Computed values

W₄Mo in C2/m; GGA-PBEsol; volume of the conventional unit cell: 156.3 Å³; number of formula units Z: 2; volume per atom: 15.63 Å³
niobium disulfide (NbS₂) in P6₃/mmc; vdW-DF3-opt1; unit cell volume (Z = 4): 223.0 Å³
LiSn in P2₁3; r²SCAN; unit cell volume (8 atoms): 168.9 Å³
Mo₂NiPt₈ in C2/m; r²SCAN; cell volume V (22 atoms): 328.0 Å³; volume per atom: 14.91 Å³
RuAl in P213; LDA; unit cell volume: 107.8 Å³; number of formula units Z: 4; volume per atom: 13.47 Å³
tetragonal diplatinum silicide; AM05; unit cell volume (6 atoms): 91.27 Å³
Ti₃WIn₂ in P4/mmm; r²SCAN+SOC; unit cell volume (Z = 1): 107.6 Å³; volume per atom: 17.94 Å³
LiYAgP₂ in Pmmm; GGA-PBEsol; cell volume (Z = 1): 83.50 Å³
YZrRh in Pnma; r²SCAN; cell volume: 268.6 Å³; number of formula units Z: 4
Au2Ag2SnSb in I4mm; HSE06; unit cell volume (Z = 2): 247.6 Å³; volume per atom: 20.63 Å³
Li₅SbO₄ in C2/m; MACE-MPA-0 (machine-learned potential); volume of the conventional unit cell (Z = 2): 228.3 Å³
Sr₂NiAu in P6₃/mmc; WC; cell volume (Z = 2): 244.5 Å³
plattnerite (lead dioxide); SevenNet-l3i5 (machine-learned potential); conventional cell volume: 87.99 Å³; number of formula units Z: 2
K₃W₂Mo₂O₁₂ in P4/mmm; r²SCAN; volume of the unit cell: 235.2 Å³; number of atoms in the cell: 19
GeSb₂S₄ in R3̄m; rVV10; conventional cell volume (hexagonal axes): 490.4 Å³; number of formula units Z: 3; volume per atom: 23.35 Å³
potassium tetrabromopalladate(II) (K₂PdBr₄) in P4/mmm; WC; cell volume V: 234.2 Å³; number of formula units Z: 1
AgGaC₄P₂N₂ in Cmm2; PET-OMAD-S (machine-learned potential); cell volume V: 544.5 Å³; number of formula units Z: 2
LiDyS₂ in R3̄m; r²SCAN; cell volume (hexagonal axes): 492.2 Å³; number of atoms in the cell: 24
SbB₂N₃ in R3̄c; rev-vdW-DF2; volume of the conventional unit cell (hexagonal axes, Z = 6): 389.9 Å³; volume per atom: 10.83 Å³
C11b molybdenum digermanide; r²SCAN; conventional cell volume: 90.24 Å³; number of formula units Z: 2
copper aluminum ditelluride (CuAlTe₂) in I4̄2d; mBEEF; volume of the unit cell (Z = 4): 434.9 Å³
Nb₃VW₂ in P3m1; TM; cell volume (6 atoms): 97.97 Å³; volume per atom: 16.33 Å³
CuSn₂ in Fm3̄m; M06-SX; unit cell volume (12 atoms): 265.0 Å³
Ca2HgSn in Fm-3m; r²SCAN+SOC; unit cell volume: 441.2 Å³; number of atoms in the cell: 16
triclinic CuWO4 in P-1; PBEsol, at 300 K with vibrations, on the crystal relaxed again in that; volume of the unit cell (Z = 2): 134.0 Å³
CdLiBi in P4/nmm; r²SCAN; cell volume: 142.4 Å³; number of atoms in the cell: 6
YReNi4 in F-43m; BEEF-vdW; unit cell volume: 335.9 Å³; number of formula units Z: 4
KSr₄(BO₃)₃ in Ama2; r²SCAN; cell volume: 909.8 Å³; number of atoms in the cell: 68
PtInGa in F4̄3m; r²SCAN+rVV10; conventional cell volume: 234.5 Å³; number of atoms in the cell: 12
PbB₂O₃F₂ in P31m; r²SCAN+rVV10; cell volume V (Z = 1): 81.53 Å³
Ti₄AlN₃ in P6₃/mmc; GGA-PBE; volume of the unit cell: 182.0 Å³; number of formula units Z: 2
SnTe₅ in P2/m; r²SCAN+rVV10; cell volume V (6 atoms): 193.0 Å³